{"formula": "BaTb2S4", "sg": "Pnma", "case": "interstitial H, in the growth that favours it most", "xc": "r²SCAN+rVV10 with HSE06 band edges", "formation energy in the +1 charge state with the Fermi level at the valence band maximum [eV]": -0.05, "formation energy in the -1 charge state with the Fermi level at the valence band maximum [eV]": 3.69}